DFT results

r2SCAN meta-GGA run on Nb2Se in P4/nmm finished: volume of the unit cell (6 atoms) = 117.6 Å³
r2SCAN meta-GGA run on tetragonal NbWSi4 in P4/mmm, No. 123 finished: unit-cell volume = 83.87 Å³, number of formula units Z = 1
r2SCAN meta-GGA run on W in P6/mmm finished: unit cell volume = 48.87 Å³, number of atoms in the cell = 3
DFT-LDA run on Bi3InSe6 in R3m finished: volume of the unit cell (hexagonal axes) = 789.6 Å³, number of formula units Z = 3
MACE-MPA-0 (machine-learned potential) run on Pd5Zn3 in Cmmm finished: volume of the conventional unit cell = 237.3 Å³, number of formula units Z = 2
r2SCAN+D3(BJ) run on Ga4AsP3 in P-43m finished: unit cell volume = 166.7 Å³, number of formula units Z = 1
r2SCAN meta-GGA run on hexagonal Ba3Sr2InAl5 in P-6m2, No. 187 finished: unit cell volume (Z = 1) = 351.4 Å³
DFT (PBEsol) run on tetragonal Fe6Cu3PdNi2 in P4/mmm, No. 123 finished: cell volume V (12 atoms) = 137.9 Å³
r2SCAN meta-GGA run on monoclinic Ra2Ru3O8 in C2/m, No. 12 finished: volume of the conventional unit cell = 404.0 Å³, number of atoms in the cell = 26, volume per atom = 15.54 Å³
DFT (PBE) run on rock-salt SrTe in Fm-3m finished: unit cell volume = 303.6 Å³, number of atoms in the cell = 8
r2SCAN+rVV10 run on monoclinic RhTeI in C2/m, No. 12 finished: unit cell volume (Z = 4) = 334.9 Å³
r2SCAN+rVV10 run on cubic Cs2GeF6 in Fm-3m, No. 225 finished: cell volume (36 atoms) = 694.8 Å³, volume per atom = 19.30 Å³
WC run on cubic Rb2PdH6 in Fm-3m, No. 225 finished: unit cell volume (Z = 4) = 608.3 Å³
DFT (PBEsol) run on fluorite-type SnO2 in Fm-3m, No. 225 finished: unit-cell volume (Z = 4) = 131.8 Å³
r2SCAN meta-GGA run on Mg2NiRh in P4/mmm finished: conventional cell volume (Z = 1) = 57.00 Å³
r2SCAN meta-GGA run on trigonal YSc2Ga3N6 in P-3m1, No. 164 finished: volume of the unit cell (12 atoms) = 131.0 Å³
PET-MAD-S 1.6 (machine-learned potential) run on LaZn2AlGe in Imm2 finished: unit-cell volume (10 atoms) = 194.9 Å³, volume per atom = 19.49 Å³
r2SCAN meta-GGA run on monoclinic RbCuU2V2O12 in P21/c, No. 14 finished: volume of the conventional unit cell (36 atoms) = 672.8 Å³
r2SCAN meta-GGA run on tetragonal Er2Ni2In in P4/mbm, No. 127 finished: conventional cell volume = 190.5 Å³, number of atoms in the cell = 10
DFT (PBEsol) run on SrFe2Si2 in I4/mmm finished: unit cell volume (Z = 2) = 162.9 Å³, volume per atom = 16.29 Å³
vdW-DF2 run on orthorhombic SiN in Pnnm, No. 58 finished: volume of the conventional unit cell = 105.0 Å³, number of formula units Z = 4
r2SCAN meta-GGA run on tetragonal BaCu4O3 in I-4, No. 82 finished: cell volume V = 259.5 Å³, number of formula units Z = 2
DFT (PBE) run on tetragonal YNi4As2 in P42/mnm, No. 136 finished: unit-cell volume = 198.0 Å³, number of formula units Z = 2
HSE03 run on CdZn3SeTe3 in Amm2 finished: unit-cell volume = 464.6 Å³, number of atoms in the cell = 16, volume per atom = 29.04 Å³